DFT results

* Y2MgAu4Si3 (space group #115): r2SCAN conventional cell volume 190.0 Å³, number of formula units Z 1, volume per atom 19.00 Å³
* CoPt7Si2 (space group #139): PBEsol conventional cell volume 297.1 Å³, number of formula units Z 2